Simulation summary

Compound  Symmetry  Functional  Worst-axis resistivity scaling figure of merit ρ0 × λ [×10⁻¹⁶ Ω m²]
YPd3Al2  P63/mmc  r2SCAN meta-GGA  18.5